Q: What does r²SCAN+rVV10 give for CdTe(110) (F4̄3m) on a SiC₂N₄(110) (Pn3̄m) substrate?
A: The separation work is 0.301 J m-2, the shortest nearest-neighbour distance across the interface is 2.24 Å and the interface dipole is -0.00365 eV.

Task: estimate the r2SCAN result for tetragonal Zr-Au compound ZrAu₈ (space group I4/mmm, #139).
Answer: total DOS at the Fermi energy calculated with SOC 0.48 per eV per atom

Task: estimate the r2SCAN result for MgCu2-type SrAl₂.
Answer: zz component of the Sr electric-field-gradient tensor in its principal axis system 0.00 ×10²¹ V/m², zz component of the Al electric-field-gradient tensor in its principal axis system 1.00 ×10²¹ V/m², aluminum electric field gradient (EFG) asymmetry parameter 0.00, magnitude of the Al quadrupole coupling constant 3.53 MHz and maximum aluminum nuclear quadrupole resonance (NQR) frequency 1.06 MHz

Q: What does r²SCAN with HSE06 band edges give for a germanium-site vacancy (VGe) in pyrite-type GeN₂ (space group Pa3̄, #205)?
A: The ε(-2/-3) − E_v is 1.55 eV, the E_c − ε(-2/-3) is 2.31 eV, the ε(-3/-4) − E_v is 1.82 eV and the E_c − ε(-3/-4) is 2.04 eV.

Task: estimate the r2SCAN result for tetragonal Co-Pt-Cu compound CoPtCu (space group P4/nmm, #129).
Answer: calculated bandgap energy 0.0 eV

Q: What does r²SCAN+U+rVV10 give for Tl5V3Cl12 (space group P-62m)?
A: The B_0 is 29 GPa.

Q: What does r2SCAN give for Sr2Sc2O5 (space group P-3m1)?
A: The density is 4.76 g/cm3, the formation energy ΔE_cp relative to the most competing phases is 156 meV per atom and the cohesion energy is 6.21 eV atom⁻¹.

Task: estimate the HSE06+SOC result for In₀.₁₂₅Al₀.₆₈₇₅Ga₀.₁₈₇₅As/InP, strained to InP (001).
Answer: conduction band discontinuity ΔE_c (positive if higher in InP) -0.499 eV, valence band discontinuity ΔE_v (positive if higher in In₀.₁₂₅Al₀.₆₈₇₅Ga₀.₁₈₇₅As) 0.218 eV, calculated band gap of In₀.₁₂₅Al₀.₆₈₇₅Ga₀.₁₈₇₅As 1.665 eV and calculated band gap of InP 1.384 eV

Q: What does HSE06 give for monoclinic potassium lead manganese bromide (KPb₂MnBr₈) (space group P2/m, #10)?
A: The magnitude of the largest Mn magnetic moment within atomic spheres is 4.33 μB.

Q: What does r2SCAN give for CaCuGe2O6 (space group P21/c) (at 600 K)?
A: The phonon thermal conductivity (κ_ph) is 2.0 W/m·K, the lattice thermal conductivity without isotope scattering is 2.0 W/m·K, the κ_L at 100 nm grain size is 1.9 W/m·K, the thermal diffusivity α (lattice only) is 0.62 mm²/s, the C_V per unit volume is 3.23 MJ/(m³ K) and the heat-capacity-weighted relative anharmonic linewidth (% of phonon frequency) is 5.0.

Q: What does HSE06 with spin-orbit coupling give for rhombohedral K₃B₆O₁₀Br (space group R3m, #160) (structure relaxed at the r²SCAN level)?
A: The calculated bandgap energy is 6.5 eV.

Q: What does r2SCAN give for monoclinic Sc₆CAs₂ (space group P2₁/c, #14)?
A: The magnetization is 0.11 T and the spin polarization at the Fermi level is 12 %.